Computed values

TiSn₇O₁₆ in Immm, interstitial Be by r2SCAN, against HSE06's band edges → trap depth of the deepest defect level, relative to the nearest band edge 0.80 eV
BaGe₄O₉ in P321, Ga atom occupying a Ge lattice site by r2SCAN, against HSE06's band edges → trap depth of the deepest defect level, relative to the nearest band edge 1.63 eV, acceptor ionization energy ΔE_A from the valence band edge 1.63 eV
Cd4TeSeS2 in I-42m, P on S's site by r2SCAN+rVV10, against HSE06's band edges → trap depth of the deepest defect level, relative to the nearest band edge 0.68 eV, dopant acceptor level above the VBM 0.68 eV